DFT-r2SCAN gives Sn3RuEu (Pm-3n, #223) an E_above_hull of 0.0 meV per atom, an energy of cohesion of 4.13 eV atom⁻¹, a Fermi-level density of states of 0.49 per eV per atom, a γ_bare of 5.80 mJ/(mol K²), a calculated density of 8.66 g/cm^3 and an E_form (SOC) of -0.481 eV atom⁻¹.
r2SCAN+rVV10 predicts that Nb3S4 (P-3m1, #164) has an E_above_hull of 54 meV per atom, an energy of cohesion of 5.92 eV atom⁻¹, a Fermi-level density of states of 0.30 per eV per atom, a γ_bare of 4.90 mJ/(mol K²) and a calculated density of 5.64 g/cm^3. In experiments on Nb3S4 (P63/m), the Sommerfeld coefficient is 13.58 mJ/(mol K²).
PET-OMAD-S (machine-learned potential) predicts that cubic SrSi2 has a frequency of the lowest Γ-point optical mode (negative values denote imaginary frequencies) of 60.78 cm⁻¹, an average linear thermal expansion coefficient at 300 K of 9.168 ×10⁻⁶ K⁻¹, an average Grüneisen parameter at 300 K of 0.978, a Cp at 300 K of 67.95 J/(mol K) and a standard entropy at 298.15 K of 89.76 J/(mol K).
r2SCAN+rVV10 gives InAgSe2 (P3m1, #156) an E_above_hull of 94 meV per atom, an energy of cohesion of 3.21 eV atom⁻¹, a Fermi-level density of states of 0.18 per eV per atom, a γ_bare of 1.72 mJ/(mol K²) and a calculated density of 5.67 g/cm^3. As measured, InAgSe2 (I-42d) has a cohesive energy of 3.122 eV per atom (heat of atomization). As measured, InAgSe2 (chalcopyrite, I-42d) has a density of 5.81 g/cm³ (X-ray).
DFT-r2SCAN gives Co8Mg3Sc (P3m1, #156) an E_above_hull of 11 meV per atom, an energy of cohesion of 3.98 eV atom⁻¹, a Fermi-level density of states of 0.73 per eV per atom, a γ_bare of 20.6 mJ/(mol K²) and a calculated density of 6.11 g/cm^3.
PBEsol+DMFT gives ZnCoZrSc (P4mm, #99) (+4.5% shear strain between [001] and [100]) a linear specific heat coefficient γ of 14.268 mJ/(mol K²).
DFT-r2SCAN gives Ir3MgY2Ge4 (P-4m2, #115) an E_above_hull of 91 meV per atom, an energy of cohesion of 5.42 eV atom⁻¹, a Fermi-level density of states of 0.44 per eV per atom, a γ_bare of 10.5 mJ/(mol K²), a calculated density of 9.69 g/cm^3 and an E_form (SOC) of -0.734 eV atom⁻¹.
PBEsol+DMFT at 600 K with a fixed double counting gives V2CrFe3Si2 (Pn-3m) (double counting: fixed, bands: pbesol, kelvin: 600) a DMFT magnetic-ion character of the band-edge states (lesser of the two edge values, 0 if there is no gap or a broad band defines it) of 0.00 % and an electronic heat capacity coefficient by DMFT of 12.0 mJ/(mol K²).
DFT-r2SCAN predicts that ordered Hg0.25Cd0.75O (Pmn21, #31) has a S_vib(50 K) of 12.2 J/(mol K), a S_vib(100 K) of 26.0 J/(mol K), a S_vib(200 K) of 47.4 J/(mol K), a S_vib(298 K) of 63.6 J/(mol K), a S_vib(600 K) of 95.8 J/(mol K) and a S_vib(1000 K) of 120.6 J/(mol K).
DFT-r2SCAN gives FeLaGe2 (Cmmm, #65) an E_above_hull of 59 meV per atom, an energy of cohesion of 4.62 eV atom⁻¹, a Fermi-level density of states of 0.53 per eV per atom, a γ_bare of 4.96 mJ/(mol K²) and a calculated density of 6.97 g/cm^3.
DFT-r2SCAN gives Rh4Ir5 (I4/mmm) an E_above_hull of 2 meV per atom, an energy of cohesion of 6.40 eV atom⁻¹, a Fermi-level density of states of 0.90 per eV per atom, a γ_bare of 19.08 mJ/(mol K²), a calculated density of 18.11 g/cm^3 and an E_form (SOC) of -0.037 eV atom⁻¹.
r2SCAN+rVV10 predicts that Ba3SrZn2 (P4mm) has an E_above_hull of 3 meV per atom, an energy of cohesion of 2.13 eV atom⁻¹, a Fermi-level density of states of 0.89 per eV per atom, a γ_bare of 12.54 mJ/(mol K²) and a calculated density of 4.25 g/cm^3.
PET-OMAD-S (machine-learned potential) gives hcp Fe (P63/mmc, #194) a standard entropy at 298.15 K of 22.36 J/(mol K). When Fe (Im-3m) is measured, the standard entropy is 27.2 J/(mol K) (from free-energy function at 298.15 K).
DFT-r2SCAN predicts that Mg3Cu8Sn (R3m) has an E_above_hull of 10 meV per atom, an energy of cohesion of 3.41 eV atom⁻¹, a Fermi-level density of states of 0.38 per eV per atom, a γ_bare of 10.7 mJ/(mol K²), a calculated density of 6.85 g/cm^3 and an E_form (SOC) of -0.111 eV atom⁻¹.
DFT-r2SCAN predicts that Ag3Sn with Au substituted for 4 of the 18 Ag atoms and Ga for 1 of the 6 Sn atoms has a volume change on formation from the elements of -5.18 %, an energy of formation ΔEf of -0.0396 eV/atom and an energy relative to competing phases of 0.038 eV/atom.
DFT-r2SCAN predicts that La3Ga3Si2 (Cmcm) has an E_above_hull of 62 meV per atom, an energy of cohesion of 4.47 eV atom⁻¹, a Fermi-level density of states of 0.58 per eV per atom, a γ_bare of 10.96 mJ/(mol K²) and a calculated density of 5.85 g/cm^3.
r2SCAN+U gives Sr2NiReO6 (I4/m) an E_above_hull of 8 meV per atom, a Fermi-level density of states of 0.40 per eV per atom, a γ_bare of 9.3 mJ/(mol K²), a calculated density of 7.03 g/cm^3 and an E_form (SOC) of -2.413 eV atom⁻¹.
DFT-r2SCAN predicts that In4GaSn4 (P2/m) has an E_above_hull of 83 meV per atom, an energy of cohesion of 2.75 eV atom⁻¹, a Fermi-level density of states of 0.51 per eV per atom, a γ_bare of 10.71 mJ/(mol K²), a calculated density of 7.09 g/cm^3 and an E_form (SOC) of 0.081 eV atom⁻¹.
a learned potential, harmonic, at constant volume, without any electrons' part, on a structure that the potential relaxed and DFT didn't gives Sc5Se2 (C2/c, #15) a harmonic heat capacity at 298 K by a learned potential of 163.8 J/(mol K).
DFT-r2SCAN gives Np2CdK3O9 (P-3m1, #164) an E_above_hull of 55 meV per atom, an energy of cohesion of 4.99 eV atom⁻¹, a Fermi-level density of states of 0.74 per eV per atom, a γ_bare of 26.4 mJ/(mol K²), a calculated density of 6.15 g/cm^3 and an E_form (SOC) of -2.502 eV atom⁻¹.
DFT-r2SCAN predicts that Ca4Co2NiC5 (C2/m) has an E_above_hull of 66 meV per atom, an energy of cohesion of 5.19 eV atom⁻¹, a Fermi-level density of states of 0.33 per eV per atom, a γ_bare of 9.5 mJ/(mol K²) and a calculated density of 3.55 g/cm^3.
PBEsol+DMFT gives MoReSe4 (Cmmm, #65) a linear specific heat coefficient γ of 9.666 mJ/(mol K²).
r2SCAN, harmonic gives HgAgBa (P-6m2, #187) an ω_upper/ω_lower of the lowest phonon gap (r2SCAN, 1 if none) of 1, a zero-point energy (ZPE) calculated with r2SCAN of 12.8 meV per atom and a r2SCAN vibrational entropy at 298 K of 164.4 J/(mol K).
DFT-r2SCAN predicts that Ag2CoRb3H9 (R-3m, #166) has an E_above_hull of 83 meV per atom, an energy of cohesion of 2.35 eV atom⁻¹, a Fermi-level density of states of 0.19 per eV per atom, a γ_bare of 6.8 mJ/(mol K²) and a calculated density of 4.20 g/cm^3.
r2SCAN+U predicts that double perovskite TaFeCa2O6 has a S_vib(50 K) of 9 J/(mol K), a S_vib(100 K) of 43 J/(mol K), a S_vib(200 K) of 126 J/(mol K), a S_vib(298 K) of 197 J/(mol K), a S_vib(600 K) of 349 J/(mol K) and a S_vib(1000 K) of 471 J/(mol K).
r2SCAN+Gutzwiller predicts that nickelphosphide (Ni3P) has a quasiparticle mass renormalisation m*/m_DFT within the Gutzwiller approximation (GA) of 1.12, a Sommerfeld coefficient γ per formula unit in the Gutzwiller approximation of 4.4 mJ/(mol K²) and a Gutzwiller rms local moment √⟨m_z²⟩ at the most magnetic site of 0.99 μ_B. As measured, Ni3P (I-4) has a Sommerfeld coefficient of 5.76 mJ/(mol K²) (single crystal).
DFT-r2SCAN predicts that Rh6Zn5P (Immm) has an E_above_hull of 0.0 meV per atom, an energy of cohesion of 4.17 eV atom⁻¹, a Fermi-level density of states of 0.29 per eV per atom, a γ_bare of 8.2 mJ/(mol K²) and a calculated density of 10.3 g/cm^3.
PBEsol+DMFT gives TiTaCoRuAl4 (Pmm2) a linear specific heat coefficient γ of 13.464 mJ/(mol K²).
DFT-r2SCAN gives PdCoB (Fdd2, #43) an E_above_hull of 144 meV per atom, an energy of cohesion of 5.11 eV atom⁻¹, a Fermi-level density of states of 0.49 per eV per atom, a γ_bare of 3.45 mJ/(mol K²) and a calculated density of 9.14 g/cm^3.
PBEsol+DMFT gives CrHfC (P3m1, #156) a linear specific heat coefficient γ of 13.218 mJ/(mol K²).
PET-MAD, harmonic, at constant volume, on a structure that the potential relaxed and DFT didn't gives WOI2 (Pmmn) a harmonic heat capacity at 298 K by a learned potential of 90.4 J/(mol K).
DFT-r2SCAN gives Y2NiPt4Ga3 (P-4m2) an E_above_hull of 59 meV per atom, an energy of cohesion of 5.36 eV atom⁻¹, a Fermi-level density of states of 0.47 per eV per atom, a γ_bare of 11.1 mJ/(mol K²), a calculated density of 11.44 g/cm^3 and an E_form (SOC) of -0.935 eV atom⁻¹.